formula & symmetry & system & method & result \\
\hline
Cs$_3$CaNp$_3$S$_8$ (cesium calcium neptunium sulfide) & R$\bar{3}$m & recoil-free γ-ray resonance absorption by neptunium-237 & r2SCAN+rVV10 & isomer shift at Np nuclei (NpAl$_2$ standard) 5 mm/s \\
NpCrOS$_2$ & C2/m & recoil-free γ-ray resonance absorption by neptunium-237 & r2SCAN & isomer shift at Np nuclei (NpAl$_2$ standard) 22 mm/s \\
SrNp$_2$F$_{11}$ (strontium neptunium fluoride) & Ibam & recoil-free γ-ray resonance absorption by neptunium-237 & r2SCAN & isomer shift at Np nuclei (NpAl$_2$ standard) -23 mm/s \\
TlNpVO6 & C2 & 237Np Mössbauer spectrum & r2SCAN & isomer shift at Np nuclei (NpAl$_2$ standard) -46 mm/s \\
La3NpO8 & Cmcm & 237Np Mössbauer spectrum & r2SCAN & isomer shift at Np nuclei (NpAl$_2$ standard) -85 mm/s; nuclear quadrupole coupling constant of neptunium -20.47 mm/s; V$_{zz}$ at the Np nucleus -10.5 ×10²¹ V/m²; Np quadrupolar asymmetry parameter η$_Q$ 0.30 \\
Mg$_2$ZnNpO$_6$ (magnesium zinc neptunium oxide) & R3 & recoil-free γ-ray resonance absorption by neptunium-237 & r2SCAN & isomer shift at Np nuclei (NpAl$_2$ standard) -62 mm/s \\